First-principles data

PBEsol+DMFT gives SrRhIrGe2 (I-4m2) (+1.5% biaxial strain in the (110) plane) an electronic heat capacity coefficient γ of 3.075 mJ/(mol K²).
PBEsol+DMFT predicts that RuPtAl2 (Cmcm, #63) has an electronic heat capacity coefficient γ of 2.808 mJ/(mol K²).
PBEsol+DMFT gives CoBiS (Pmn21, #31) (+2.25% biaxial strain in the (010) plane, other dimensions held) an electronic heat capacity coefficient γ of 3.285 mJ/(mol K²).
PBEsol+DMFT predicts that YRhIn2 (Cmcm, #63) (+0.8% biaxial strain in the (100) plane) has an electronic heat capacity coefficient γ of 6.520 mJ/(mol K²).
PBEsol+DMFT predicts that ScFe5 (P6/mmm, #191) (+3% shear strain between [1-100] and [11-20]) has an electronic heat capacity coefficient γ of 177.60 mJ/(mol K²).
PBEsol+DMFT gives Hf4Fe3Ir (P4/mmm) an electronic heat capacity coefficient γ of 29.136 mJ/(mol K²).
PBEsol+DMFT gives Co4PtFe4 (I4/mmm, #139) an electronic heat capacity coefficient γ of 120.33 mJ/(mol K²).
PBEsol+DMFT predicts that W2Co (Fmmm) has an electronic heat capacity coefficient γ of 4.995 mJ/(mol K²).
PBEsol+DMFT predicts that Ti3Cu (Fm-3m, #225) has an electronic heat capacity coefficient γ of 26.016 mJ/(mol K²).
PBEsol+DMFT predicts that WVSe4 (Cmm2, #35) has an electronic heat capacity coefficient γ of 9.438 mJ/(mol K²).
PBEsol+DMFT gives CoAgCu2 (R3m, #160) an electronic heat capacity coefficient γ of 56.36 mJ/(mol K²).
PBEsol+DMFT predicts that V2Re2S3Te5 (P3m1, #156) (on the lattice of Mo2Re2S3Te5) has an electronic heat capacity coefficient γ of 64.70 mJ/(mol K²).
PBEsol+DMFT predicts that NbIrTiAl (F-43m, #216) (remark: not the ground state) has an electronic heat capacity coefficient γ of 31.964 mJ/(mol K²).
PBEsol+DMFT gives YNiSi (P63/mmc, #194) an electronic heat capacity coefficient γ of 8.742 mJ/(mol K²).
PBEsol+DMFT predicts that Ru3Te2 (R32, #155) has an electronic heat capacity coefficient γ of 26.375 mJ/(mol K²).
PBEsol+DMFT gives TiVW2N2 (Imm2, #44) an electronic heat capacity coefficient γ of 9.036 mJ/(mol K²).
PBEsol+DMFT predicts that YNi2Mg3 (P6/mmm, #191) has an electronic heat capacity coefficient γ of 9.198 mJ/(mol K²).
PBEsol+DMFT gives marcasite-type CoN2 an electronic heat capacity coefficient γ of 8.616 mJ/(mol K²).
PBEsol+DMFT predicts that Zr2V3Ir (R-3m, #166) has an electronic heat capacity coefficient γ of 8.652 mJ/(mol K²).
PBEsol+DMFT predicts that Ti2WMoS8 (Imm2, #44) has an electronic heat capacity coefficient γ of 5.98 mJ/(mol K²).
PBEsol+DMFT gives RuCo2NiGe2 (P3m1) an electronic heat capacity coefficient γ of 27.936 mJ/(mol K²).
PBEsol+DMFT gives TiVB4 (P6/mmm, #191) (1 + 1 superlattice) an electronic heat capacity coefficient γ of 5.298 mJ/(mol K²).
PBEsol+DMFT predicts that VGe2 (P6222, #180) has an electronic heat capacity coefficient γ of 8.247 mJ/(mol K²).
PBEsol+DMFT predicts that Ta2MoCN2 (Pm, #6) has an electronic heat capacity coefficient γ of 2.244 mJ/(mol K²).